First-principles data

| Crystal | Symmetry | System | Method | Remark | Result | lab value |
|---|---|---|---|---|---|---|
| ordered Si0.125Ge0.875 | Pmm2 | applied [100]–[010] shear of +0.75% | HSEsol | - | theoretical smallest direct gap 0.652 eV | - |
| Rb2AgSbCl6 | Fm-3m | -2.4% biaxial strain in the (111) plane | GGA-PBEsol | - | hole mass (harmonic mean over directions) 0.339 m_e; energy relative to the unstrained cell 3.899 meV/atom; mean in-plane stress, positive in tension -0.818 GPa | - |
| Cu15Li15Mg6Sb4 | R-3m | wavelength: 555, thickness: 10 | PBEsol, from the optical spectrum | - | plasma energy of the free electrons 3.45 eV | - |
| rhombohedral BaTiO3 | R3m | -3% uniaxial strain along [0001] | r²SCAN | doubtful: the result may have an error that comes from the set-up or the analysis | mean electron mass 1.12 electron masses | BaTiO3 (P4mm): electron mass = 6.5 m_e (n-type) |
| HgPt4S5 | I-4m2 | - | r²SCAN | - | density 9.54 g/cm³; energy above competing phases 72 meV/atom; cohesive energy 4.21 eV/atom | - |
| Cl5Cs3Cu | C2/c | - | r2SCAN+rVV10 | - | energy of formation -1.82 eV per atom | - |
| 2H-CuO2Sc | - | - | PET-OMAD-S (machine-learned potential) | - | lowest optical phonon at the zone centre (negative if imaginary) 32.02 cm⁻¹ | - |
| AuCu3-type Sn3Y | Pm-3m | - | GGA-PBEsol | - | logarithmic mean energy of the phonons that couple 8.2 meV; London penetration depth without defects 37 nm; coherence length without defects 118 nm; spread of the superconducting gap over the Fermi surface 17 %; product of λ and the phonons' mean square energy 98 meV² | - |